Calculated properties

Nb3V2CN4 in P3m1, Va_N⁰ center (site 2 of 4), relative to the pure elements, supercell of 40 atoms | DFT-HSE06 (remark: doubtful: it includes the strain energy of another functional's geometry) | defect formation energy: 3.72 eV
ScNbRh6 in P-6m2 | DFT-r2SCAN | nearest neighbours (Rh–Rh): 2.71 Å | nearest neighbours (Nb–Rh): 2.73 Å | nearest neighbours (Sc–Rh): 2.74 Å
VRu2Ir6 in C2/m | DFT-r2SCAN | states at the Fermi level per eV per atom of its element (V 3d): 0.99 | states at the Fermi level per eV per atom of its element (Ru 4d): 1.04 | states at the Fermi level per eV per atom of its element (Ir 5d): 0.82
CdY3N in Pm-3m | DFT-HSE06 | volume: 22.5 Å³ per atom
Y3AuAl3Ge2 in P-62m | DFT-PBEsol | resistivity at 300 K: 78.4 μΩ cm
Cd3SeTe2 in P6_3mc, S_Te center (site 2 of 2), 1/12 substitution | DFT-r2SCAN | lattice constant a: 4.510 Å | lattice constant c: 22.12 Å | mean distance from the doped site to its 4 nearest neighbours: 2.577 Å | change in volume per atom: -1.827 %
Rb3BaAc2O6 in C2/m | DFT-r2SCAN | states at Fermi level with spin-orbit coupling: 0.58 per eV per atom
YMg2Al6 in P6/mmm | DFT-r2SCAN | nearest neighbours (Al–Al): 2.60 Å | nearest neighbours (Mg–Al): 3.08 Å | nearest neighbours (Y–Al): 3.12 Å
Mg4Ti5SnO16 in Cm | r²SCANh | calculated least direct gap: 4.18 eV | calculated band gap with spin-orbit coupling: 4.10 eV | density: 4.12 g/cm³ | energy above competing phases: 77 meV/atom
AgRuO4 in I4_1/a | DFT-r2SCAN (remark: may be too low, without LO-TO splitting) | highest phonon frequency: 851 cm-1
Sn3Pb5O12 in P1, +0.5% biaxial strain in the (001) plane | DFT-PBEsol | calculated smallest direct gap: 0.944 eV
BiSnSbO6 in P-31c, Sn_Bi center | r²SCAN with HSE06 band edges (remark: further charges may be stable) | transition level above valence band (+1/-1): 2.00 eV | transition level below conduction band (+1/-1): 1.44 eV